First-principles data

According to r2SCAN, Sc₃SiSe₂ (C2/c) has an isochoric heat capacity (50 K) of 30.0 J/(mol K), an isochoric heat capacity (100 K) of 82.8 J/(mol K), an isochoric heat capacity (200 K) of 125.4 J/(mol K), an isochoric heat capacity (298 K) of 138.0 J/(mol K), an isochoric heat capacity (600 K) of 146.4 J/(mol K) and an isochoric heat capacity (1000 K) of 148.8 J/(mol K).
At the r²SCAN+rVV10 level, InGa₇Sb₈ (F4̄3m) shows an isochoric heat capacity (50 K) of 150 J/(mol K), an isochoric heat capacity (100 K) of 277 J/(mol K), an isochoric heat capacity (200 K) of 360 J/(mol K), an isochoric heat capacity (298 K) of 381 J/(mol K), an isochoric heat capacity (600 K) of 394 J/(mol K) and an isochoric heat capacity (1000 K) of 397 J/(mol K).